## Ba-Rh-Zn-Ga compound BaRhZnGa (R3m)
DFT (r2SCAN) results
interband imaginary permittivity ε″ at 0.5 eV: 75
interband imaginary permittivity ε″ at 0.75 eV: 34
interband imaginary permittivity ε″ at 1 eV: 24
interband imaginary permittivity ε″ at 1.25 eV: 19
interband imaginary permittivity ε″ at 1.5 eV: 14
interband imaginary permittivity ε″ at 2 eV: 11

## nickel platinum boride (Ni3Pt4B2) (C2/m)
DFT (r2SCAN) results
interband imaginary permittivity ε″ at 3 eV: 11
interband imaginary permittivity ε″ at 5 eV: 7.3

## barium lanthanum zinc silicide (BaLaZn2Si2) (P-3m1)
DFT (r2SCAN) results
interband imaginary permittivity ε″ at 3 eV: 13
interband imaginary permittivity ε″ at 5 eV: 7.6

## yttrium zirconium phosphide (YZrP2) (P4/mmm)
DFT (r2SCAN) results
interband imaginary permittivity ε″ at 0.5 eV: 7.4
interband imaginary permittivity ε″ at 0.75 eV: 4.0
interband imaginary permittivity ε″ at 1 eV: 5.4
interband imaginary permittivity ε″ at 1.25 eV: 6.9
interband imaginary permittivity ε″ at 1.5 eV: 7.4
interband imaginary permittivity ε″ at 2 eV: 7.4

## holmium rhodium germanide (Ho2Rh3Ge5) (Ibam)
DFT (r2SCAN) results
interband imaginary permittivity ε″ at 3 eV: 14
interband imaginary permittivity ε″ at 5 eV: 9.9

## Li-Sr-Pd compound LiSrPd (P4/nmm)
DFT (r2SCAN) results
interband imaginary permittivity ε″ at 0.5 eV: 29
interband imaginary permittivity ε″ at 0.75 eV: 20
interband imaginary permittivity ε″ at 1 eV: 23
interband imaginary permittivity ε″ at 1.25 eV: 16
interband imaginary permittivity ε″ at 1.5 eV: 15
interband imaginary permittivity ε″ at 2 eV: 9.9

## nickel platinum telluride (NiPt2Te6) (C2/m)
r2SCAN+rVV10 results
interband imaginary permittivity ε″ at 3 eV: 10
interband imaginary permittivity ε″ at 5 eV: 9.6

## Ac-Tl compound AcTl3 (Pm-3m)
DFT (r2SCAN) results
interband imaginary permittivity ε″ at 3 eV: 5.4
interband imaginary permittivity ε″ at 5 eV: 5.4

## NbRh3Zn2 (P4/mmm)
DFT (r2SCAN) results
interband imaginary permittivity ε″ at 0.5 eV: 58
interband imaginary permittivity ε″ at 0.75 eV: 50
interband imaginary permittivity ε″ at 1 eV: 35
interband imaginary permittivity ε″ at 1.25 eV: 35
interband imaginary permittivity ε″ at 1.5 eV: 26
interband imaginary permittivity ε″ at 2 eV: 20

## rubidium mercury telluride (RbHgTe) (Imm2)
r2SCAN+rVV10 results
interband imaginary permittivity ε″ at 0.5 eV: 8.0
interband imaginary permittivity ε″ at 0.75 eV: 5.9
interband imaginary permittivity ε″ at 1 eV: 5.4
interband imaginary permittivity ε″ at 1.25 eV: 5.7
interband imaginary permittivity ε″ at 1.5 eV: 7.0
interband imaginary permittivity ε″ at 2 eV: 5.5

## Ti-Ta-Mn-Co compound TiTaMnCo (P4mm)
DFT (r2SCAN) results
interband imaginary permittivity ε″ at 0.5 eV: 28
interband imaginary permittivity ε″ at 0.75 eV: 15
interband imaginary permittivity ε″ at 1 eV: 18
interband imaginary permittivity ε″ at 1.25 eV: 18
interband imaginary permittivity ε″ at 1.5 eV: 20
interband imaginary permittivity ε″ at 2 eV: 27

## Sr-Ca-Pt-Au compound SrCaPtAu (F-43m)
DFT (r2SCAN) results
interband imaginary permittivity ε″ at 3 eV: 8.3
interband imaginary permittivity ε″ at 5 eV: 4.7

## Y-Pd-Ga compound Y2Pd3Ga4 (Cmce)
DFT (r2SCAN) results
interband imaginary permittivity ε″ at 3 eV: 9.2
interband imaginary permittivity ε″ at 5 eV: 7.2

## La-Ni-In-Al compound La2Ni4InAl (P-3m1)
DFT (r2SCAN) results
interband imaginary permittivity ε″ at 0.5 eV: 47
interband imaginary permittivity ε″ at 0.75 eV: 26
interband imaginary permittivity ε″ at 1 eV: 25
interband imaginary permittivity ε″ at 1.25 eV: 21
interband imaginary permittivity ε″ at 1.5 eV: 17
interband imaginary permittivity ε″ at 2 eV: 18

## Y12Ni6P (Im-3)
DFT (r2SCAN) results
interband imaginary permittivity ε″ at 0.5 eV: 37
interband imaginary permittivity ε″ at 0.75 eV: 48
interband imaginary permittivity ε″ at 1 eV: 35
interband imaginary permittivity ε″ at 1.25 eV: 33
interband imaginary permittivity ε″ at 1.5 eV: 18
interband imaginary permittivity ε″ at 2 eV: 17

## Pd-Au-Sn compound Pd8AuSn6 (R-3)
DFT (r2SCAN) results
interband imaginary permittivity ε″ at 3 eV: 8.5
interband imaginary permittivity ε″ at 5 eV: 6.3

## Fe-Ni-Ga compound FeNi2Ga3 (P4/mmm)
DFT (r2SCAN) results
interband imaginary permittivity ε″ at 3 eV: 10
interband imaginary permittivity ε″ at 5 eV: 11

## magnesium hafnium nitride (MgHf3N) (Cmcm)
DFT (r2SCAN) results
interband imaginary permittivity ε″ at 0.5 eV: 35
interband imaginary permittivity ε″ at 0.75 eV: 29
interband imaginary permittivity ε″ at 1 eV: 20
interband imaginary permittivity ε″ at 1.25 eV: 22
interband imaginary permittivity ε″ at 1.5 eV: 19
interband imaginary permittivity ε″ at 2 eV: 19

## V-Mo-Rh compound V6MoRh (Cmmm)
DFT (r2SCAN) results
interband imaginary permittivity ε″ at 3 eV: 26
interband imaginary permittivity ε″ at 5 eV: 11

## PaPdP2 (I4/mmm)
DFT (r2SCAN) results
interband imaginary permittivity ε″ at 0.5 eV: 22
interband imaginary permittivity ε″ at 0.75 eV: 21
interband imaginary permittivity ε″ at 1 eV: 28
interband imaginary permittivity ε″ at 1.25 eV: 37
interband imaginary permittivity ε″ at 1.5 eV: 30
interband imaginary permittivity ε″ at 2 eV: 25

## strontium magnesium germanide (Sr2Mg6Ge3) (P-62m)
DFT (r2SCAN) results
interband imaginary permittivity ε″ at 0.5 eV: 36
interband imaginary permittivity ε″ at 0.75 eV: 17
interband imaginary permittivity ε″ at 1 eV: 7.6
interband imaginary permittivity ε″ at 1.25 eV: 13
interband imaginary permittivity ε″ at 1.5 eV: 23
interband imaginary permittivity ε″ at 2 eV: 17

## La2Ir2Ga (C2/c)
DFT (r2SCAN) results
interband imaginary permittivity ε″ at 3 eV: 17
interband imaginary permittivity ε″ at 5 eV: 8.7

## Pd-Pt-Cu compound Pd5Pt2Cu4 (C2/m)
DFT (r2SCAN) results
interband imaginary permittivity ε″ at 0.5 eV: 117
interband imaginary permittivity ε″ at 0.75 eV: 83
interband imaginary permittivity ε″ at 1 eV: 59
interband imaginary permittivity ε″ at 1.25 eV: 41
interband imaginary permittivity ε″ at 1.5 eV: 30
interband imaginary permittivity ε″ at 2 eV: 19

## silver iridium sulfide (AgIr2S4) (Fd-3m)
DFT (r2SCAN) results
interband imaginary permittivity ε″ at 3 eV: 9.7
interband imaginary permittivity ε″ at 5 eV: 7.6